* MgCdSe2 in Cm, #8: r²SCAN+rVV10 and r²SCAN longitudinal e_max 0.28 C m⁻², maximum longitudinal piezoelectric strain coefficient 6.0 pC/N, maximum shear piezoelectric charge constant 10.7 pC/N, absolute hydrostatic piezoelectric constant dh 0.1 pC/N, maximum g33 over all directions 82.6 mV m/N, maximum k_t² 1.3 %
* ZnP2 in Pna2_1, #33: r2SCAN longitudinal e_max 0.04 C m⁻², maximum longitudinal piezoelectric strain coefficient 0.3 pC/N, maximum shear piezoelectric charge constant 0.6 pC/N, absolute hydrostatic piezoelectric constant dh 0.5 pC/N, maximum g33 over all directions 3.9 mV m/N, maximum k_t² 0.0 %
* Ca4Al6O12(SO4) in I-4, #82: r2SCAN longitudinal e_max 0.39 C m⁻², maximum longitudinal piezoelectric strain coefficient 4.5 pC/N, maximum shear piezoelectric charge constant 9.0 pC/N, absolute hydrostatic piezoelectric constant dh 0.0 pC/N, maximum g33 over all directions 67.0 mV m/N, maximum k_t² 1.7 %
* ZnInON in Pmc2_1, #26: r2SCAN longitudinal e_max 1.26 C m⁻², maximum longitudinal piezoelectric strain coefficient 9.8 pC/N, maximum shear piezoelectric charge constant 14.9 pC/N, absolute hydrostatic piezoelectric constant dh 0.6 pC/N, maximum g33 over all directions 73.9 mV m/N, maximum k_t² 5.9 %
* Sr2Ag2SeSF2 in P4mm, #99: r2SCAN longitudinal e_max 0.09 C m⁻², maximum longitudinal piezoelectric strain coefficient 1.2 pC/N, maximum shear piezoelectric charge constant 2.8 pC/N, absolute hydrostatic piezoelectric constant dh 0.5 pC/N, maximum g33 over all directions 7.8 mV m/N, maximum k_t² 0.1 %
* MgHg3S4 in P-43m, #215: r²SCAN+rVV10 and r²SCAN longitudinal e_max 0.78 C m⁻², maximum longitudinal piezoelectric strain coefficient 18.1 pC/N, maximum shear piezoelectric charge constant 31.4 pC/N, absolute hydrostatic piezoelectric constant dh 0.0 pC/N, maximum g33 over all directions 107 mV m/N, maximum k_t² 4.4 %
* K6HgSe4 in P63mc: r²SCAN+rVV10 and r²SCAN longitudinal e_max 0.44 C m⁻², maximum longitudinal piezoelectric strain coefficient 37.4 pC/N, maximum shear piezoelectric charge constant 39.6 pC/N, absolute hydrostatic piezoelectric constant dh 11.8 pC/N, maximum g33 over all directions 413 mV m/N, maximum k_t² 10.9 %
* CuGaI4 in I-4: r²SCAN+rVV10 and r²SCAN longitudinal e_max 0.05 C m⁻², maximum longitudinal piezoelectric strain coefficient 2.0 pC/N, maximum shear piezoelectric charge constant 7.0 pC/N, absolute hydrostatic piezoelectric constant dh 0.0 pC/N, maximum g33 over all directions 35.9 mV m/N, maximum k_t² 0.1 %